According to Meep, on r²SCAN, MgTi₄Co₅ (space group P4/mmm) has an image contrast of the mask's dense lines of 92.9 % and a two-pitch best-focus delta of the mask of 13.2 nm.